Rb2MnFeCl6 (Immm) | r2SCAN+U+rVV10 | Cl 3p electron count per atom (filled states): 5.7 | occupied Cl 3p band centre relative to the VBM: -2.47 eV
Ba3Ag4Al4 (Cmcm) | DFT (r2SCAN) | Ba 5p electron count per atom (filled states): 6.0 | Ba 5p-band center vs. EF (occupied states): -14.33 eV | Ag 4d electron count per atom (filled states): 9.8 | Ag 4d-band center vs. EF (occupied states): -5.40 eV | Al 3p electron count per atom (filled states): 2.8 | Al 3p-band center vs. EF (occupied states): -2.58 eV
La3Ag5Zn6 (Immm) | DFT (r2SCAN) | Zn 3d electron count per atom (filled states): 10 | Zn 3d-band center vs. EF (occupied states): -7.46 eV
Pt5SnP (P4/mmm) | DFT (r2SCAN) | P 3p electron count per atom (filled states): 3.5 | P 3p-band center vs. EF (occupied states): -6.80 eV